Simulation summary

We ran PBEsol ΔSCF on YAP (yttrium monoaluminate) and found that its Ce³⁺ Stokes shift is 0.50 eV.